Fe2AsS3 in Pm was studied in r²SCAN, where its principal EFG component Vzz at the As site equals 21.9 ×10²¹ V/m², its EFG asymmetry parameter η at the As site equals 0.71, its unsigned quadrupole coupling constant (QCC) of As equals 165 MHz and its highest-frequency As NQR line equals 89.0 MHz.
Within r²SCAN, CGGG in Ia3̄d, #230 is found to have a principal EFG component Vzz at the O site of 10.4 ×10²¹ V/m², an EFG asymmetry parameter η at the O site of 0.40, an unsigned quadrupole coupling constant (QCC) of O of 6.44 MHz and a highest-frequency O NQR line of 1.88 MHz.
Within r²SCAN, La₃CoCu in P1̄, #2 is found to have a principal EFG component Vzz at the Co site of 10.8 ×10²¹ V/m², an EFG asymmetry parameter η at the Co site of 0.86, an unsigned quadrupole coupling constant (QCC) of Co of 110 MHz, a highest-frequency Co NQR line of 21.6 MHz, a principal EFG component Vzz at the Cu site of 6.87 ×10²¹ V/m² and an EFG asymmetry parameter η at the Cu site of 0.60.
Within r²SCAN, Tl2ZrW3O12 in R-3m is found to have a principal EFG component Vzz at the Tl site of 1.39 ×10²¹ V/m², an EFG asymmetry parameter η at the Tl site of 0.00, a principal EFG component Vzz at the Zr site of -1.29 ×10²¹ V/m², an EFG asymmetry parameter η at the Zr site of 0.00, an unsigned quadrupole coupling constant (QCC) of Zr of 5.51 MHz and a highest-frequency Zr NQR line of 1.65 MHz.